Within r²SCAN+rVV10, amorphous Ga$_{0.09}$Ge$_{0.07}$Te$_{0.84}$ (remark: a learned potential made the glass; this method failed its lab check; its conductivities tend to be low) is found to have a κ$_{AF}$(100 K) of 0.125 W/m-K, a κ$_{AF}$(150 K) of 0.129 W/m-K, a κ$_{AF}$(200 K) of 0.131 W/m-K, a κ$_{AF}$(250 K) of 0.131 W/m-K, a κ$_{AF}$(400 K) of 0.132 W/m-K and a κ$_{AF}$(500 K) of 0.132 W/m-K.
Within r²SCAN + SOC, electrons in Ag2GeP2 in I-42d (remark: The undoped crystal's own electrons and holes change the coefficient by 10 μV/K or more up to 10¹⁹ per cm³ at 300 K, up to 10¹⁹ at 600 K and up to 10²⁰ at 900 K, and the second set's often at heavier doping and lower temperature too. Those values hang on the overlap, and on giving electrons and holes the same relaxation time. r2SCAN can close a real gap. HSE06 gives these bands a gap of 0.19 eV) is found to have a thermopower at 300 K for a doping level of 1e+18 cm⁻³ of -10 uV/K, a thermopower at 300 K for a doping level of 1e+19 cm⁻³ of -67 uV/K and a thermopower at 300 K for a doping level of 1e+20 cm⁻³ of -38 uV/K.
monoclinic ordered Hg$_{0.5}$Zn$_{0.5}$S in Cm, #8 was studied in r2SCAN meta-GGA, where its refractive index for light polarized at θ = 75° from z and φ = 0° from x equals 2.640, its index of refraction for b-polarized light equals 2.654 and its refractive index for light polarized at θ = 15° from z and φ = 180° from x equals 2.694.
Within r²SCAN+rVV10, a neutral O interstitial in Ca2MnWO6 in P21/c (40-atom cell) (remark: not the ground state) is found to have a net spin magnetisation per cell of 18 μB and a largest on-site spin moment of 4.323 μB.
Within r2SCAN meta-GGA, KBeAsO4 in I-4 is found to have a hole effective mass m$_h$* in the (001) plane of 4.4 m₀ and a hole effective mass along the c axis of 3.7 m₀.
chalcopyrite ZnSiP$_2$ was studied in r2SCAN meta-GGA, where its ∂P$_a$/∂T at constant strain at 300 K equals 1.6 MPa/K, its thermal pressure coefficient along the b axis at 300 K equals 1.6 MPa/K and its c-axis thermal pressure coefficient at 300 K equals 1.3 MPa/K.
trigonal AlAsSiS in P3m1, #156 was studied in DFT-LDA, where its electron effective mass m* equals 0.55 m₀.
Within r²SCAN+rVV10, tetragonal ordered Mg$_{0.5}$Cd$_{0.5}$Te$_{0.25}$Se$_{0.75}$ in P$\bar{4}$m2, #115 is found to have a bulk modulus K of 49 GPa.
Within DFT (PBEsol), CrB-type TaB ((001) biaxial strain, ε = -0.8%) is found to have an electronic density of states near the Fermi level (within about 0.2 eV) of 0.203 states/eV per atom, a mean Fermi velocity ⟨v$_F$⟩ of 6.677 10⁵ m/s, a strain energy of 2.804 meV atom⁻¹ and an average of the two in-plane principal stresses (tension taken as positive) of -5.260 GPa.
tetragonal Pd$_2$Zn$_5$ in P4/mbm, #127 was studied in r2SCAN meta-GGA, where its hyperbolic window width equals 0.00 eV and its mean interband ε″ (800–2500 nm) equals 19.
BaCrWO6 in C2 was studied in r²SCAN+U, where its Ba-site V$_{zz}$ equals -5.81 ×10²¹ V/m², its EFG asymmetry parameter η at the Ba site equals 0.63, its absolute value of eQV_zz/h at the barium nucleus equals 33.2 MHz, its Ba NQR frequency ν$_{NQR}$ (highest line) equals 17.6 MHz, its Cr-site V$_{zz}$ equals -7.81 ×10²¹ V/m² and its EFG asymmetry parameter η at the Cr site equals 0.25.
UP2O8I in C2/m was studied in r2SCAN meta-GGA, where its m$_e$* (DOS) equals 6.3 m₀, its N$_c$ at 300 K equals 4e+20 per cm³, its energy separation to the next conduction band of the same spin equals 0.05 eV, its hole effective mass equals 5.8 m₀, its valence band DOS mass equals 6.6 m₀ and its N$_v$ at 300 K equals 4.2e+20 per cm³.
Within r2SCAN meta-GGA, tetragonal TiCuSn$_2$ in P4/nmm, #129 is found to have a density of electronic states at ε$_F$ of 0.66 per eV per atom.
Within r2SCAN meta-GGA, cubic Ta$_3$Ga$_2$C in P4$_1$32, #213 is found to have a single-crystal elastic constant C11 of 359 GPa, a single-crystal elastic constant C12 of 151 GPa and a single-crystal elastic constant C44 of 131 GPa.
Within DFT (PBEsol), rhombohedral Ba$_2$PtGa in R3m, #160 is found to have a softest optical mode frequency at q = 0 (negative if unstable) of 53.37 cm^-1.
Within r²SCAN+rVV10, orthorhombic Rb$_2$TiSeS$_2$ in Cmcm, #63 is found to have an avg. Bader charge (Rb) of 0.82 e, an avg. Bader charge (Ti) of 1.80 e, an avg. Bader charge (Se) of -1.13 e and an avg. Bader charge (S) of -1.15 e.